At the QSGW with the vertex level, Sr4As2O (I4/mmm) shows a vertex-corrected QSGW band gap of 2.65 eV and a minimum direct band gap from QSGW with vertex corrections of 2.67 eV.